{"compound": "HfSe3/WSi2N4 van der Waals heterostructure", "method": "r²SCAN+rVV10 with HSE06 band edges", "remark": "this method failed a lab check: barrier for holes", "valence band offset (WSi2N4 relative to HfSe3) [eV]": 0.0281}
{"compound": "orthorhombic Au2Ca2Sb", "space_group": "Immm", "method": "r²SCAN+rVV10", "enthalpy of formation [eV/atom]": -0.8}
{"compound": "tetragonal Pd3IrLa2Si4", "space_group": "P-4m2", "method": "DFT (r2SCAN)", "EFG tensor eigenvalue Vzz for La [×10²¹ V/m²]": 2.57, "electric field gradient asymmetry η at the lanthanum nucleus": 1, "absolute value of eQV_zz/h at the lanthanum nucleus [MHz]": 12.8, "maximum lanthanum nuclear quadrupole resonance (NQR) frequency [MHz]": 2.45}
{"compound": "LiNbO3-type ZnPbO3", "space_group": "R3c", "method": "DFT (r2SCAN)", "rms displacement of Pb along c at 298 K [angstrom]": 0.073, "rms vibrational amplitude of lead in a direction perpendicular to c at 298 K [angstrom]": 0.062, "rms displacement of Zn along c at 298 K [angstrom]": 0.097, "rms vibrational amplitude of zinc in a direction perpendicular to c at 298 K [angstrom]": 0.079, "rms displacement of O along c at 298 K [angstrom]": 0.093, "rms vibrational amplitude of oxygen in a direction perpendicular to c at 298 K [angstrom]": 0.078}
{"compound": "Ti5Si3 on Si(001), with segregated N", "method": "DFT (r2SCAN)", "interface energy E_int [J/m²]": 0.52}
{"compound": "LaPt4In", "space_group": "Cmmm", "method": "DFT (r2SCAN)", "EFG tensor eigenvalue Vzz for La [×10²¹ V/m²]": 15.2, "electric field gradient asymmetry η at the lanthanum nucleus": 0.37, "absolute value of eQV_zz/h at the lanthanum nucleus [MHz]": 75.9, "maximum lanthanum nuclear quadrupole resonance (NQR) frequency [MHz]": 16.0, "EFG tensor eigenvalue Vzz for In [×10²¹ V/m²]": -13.5, "electric field gradient asymmetry η at the indium nucleus": 0.72}
{"compound": "monoclinic InIr2Tb2", "space_group": "C2/c", "system": "V_{Tb}[0], terbium-rich environment", "method": "DFT (r2SCAN)", "defect formation enthalpy ΔHf [eV]": 3.5}
{"compound": "tetragonal cerium oxychloride", "space_group": "P4/nmm", "system": "for T = 300 K", "method": "r²SCAN+U", "lattice thermal conductivity along the a axis within a single 100 nm grain [W/(m·K)]": 5.3, "grain-interior phonon thermal conductivity parallel to b at 100 nm grain size [W/(m·K)]": 5.3, "c-axis lattice thermal conductivity of a single 100 nm grain [W/(m·K)]": 1.5}
{"compound": "Zr2WZn", "space_group": "P4/mmm", "method": "DFT (r2SCAN)", "N(EF) including spin-orbit coupling [per eV per atom]": 0.85, "SOC-corrected cohesive energy [eV/atom]": 5.13}
{"compound": "La2Ni3RhGa4", "space_group": "P-4m2", "method": "DFT (r2SCAN)", "unscreened Drude ħω_p [eV]": 3.91, "lowest bare plasma energy over all polarisations [eV]": 2.70, "lowest plasmon energy [eV]": 13.47, "−ε1/ε2 at 633 nm": 0.20, "solar-weighted absorptance of an optically thick sample [%]": 38, "visible light transmittance of a 10 nm film [%]": 26}
{"compound": "monoclinic In2TeS4", "space_group": "C2/m", "method": "r²SCAN+D3(BJ)", "lowest q = 0 optical phonon frequency ν_opt (minus sign if imaginary) [1/cm]": -63.05}
{"compound": "C10H5BrO3", "space_group": "P-1", "method": "r²SCAN+rVV10", "rate of change of the band gap with pressure [meV/GPa]": -122, "calculated volumetric deformation potential of the energy gap [eV]": 1.69, "calculated direct band gap deformation potential ∂Eg,dir/∂ln V [eV]": 1.29, "bulk modulus (K) [GPa]": 13.9}
{"compound": "CO", "space_group": "Pnma", "system": "at 1 GPa", "method": "HSE06+D3", "me* [m_0]": 1.17}
{"compound": "trigonal NpMgTlCl6", "space_group": "P-31c", "method": "r²SCAN+rVV10", "magnitude of the Np spin magnetic moment with spin-orbit coupling [Bohr magnetons]": 3.55}
{"compound": "In2Y2B3N7", "space_group": "Imm2", "method": "PET-OMat-S (machine-learned potential)", "remark": "without LO-TO splitting", "highest Γ-point phonon frequency [1/cm]": 905}
{"compound": "tetragonal silver indium sulfide", "method": "strained cells' levels (r²SCAN, without spin-orbit coupling)", "electron DP constant [eV]": 4.2}
{"compound": "tetragonal IrRhFeNb", "space_group": "I-4m2", "method": "DFT (r2SCAN)", "enthalpy of formation [eV/atom]": -0.4}
{"compound": "orthorhombic Al5Pd6Mn", "space_group": "Cmmm", "method": "DFT (r2SCAN)", "DOS at the Fermi level [per eV per atom]": 0.32}
{"compound": "orthorhombic strontium zinc oxide", "space_group": "Pmc2_1", "method": "hybrid DFT (HSE06)", "enthalpy of formation [eV/atom]": -2.1}
{"compound": "enargite Cu3AsS4(010) on monoclinic V2O5(001)", "method": "r²SCAN+rVV10 with HSE06 band edges", "valence band offset (Cu3AsS4 relative to V2O5) [eV]": 1.93, "conduction band offset (Cu3AsS4 relative to V2O5) [eV]": 0.07}
{"compound": "orthorhombic MgRa2As2", "space_group": "Ibam", "method": "DFT (r2SCAN)", "band gap Eg neglecting spin-orbit coupling (r2SCAN) [eV]": 1.04}
{"compound": "trigonal AcRb3Sb2O6", "space_group": "P-3m1", "method": "r²SCAN+SOC", "spin splitting of the valence band [meV]": 0.00, "valence-band linear Rashba/Dresselhaus spin-splitting coefficient [eV Å]": 0.00, "conduction band spin-splitting energy [meV]": 0.00, "k-linear conduction-band spin-splitting coefficient [eV Å]": 0.00}
{"compound": "U2Ti", "space_group": "P6/mmm", "system": "(11-22) surface", "method": "DFT (r2SCAN)", "WF [eV]": 3.7}
{"compound": "NaSmTe2", "space_group": "R-3m", "method": "DFT-PBEsol", "volume [A^3/atom]": 32}